r2SCAN meta-GGA predicts that Al9Ru2Ca (#191) has a Ca 3d contribution to N(EF) in states per eV per Ca atom of 0.22, a Ru 4d contribution to N(EF) in states per eV per Ru atom of 0.48 and an Al 3p contribution to N(EF) in states per eV per Al atom of 0.14.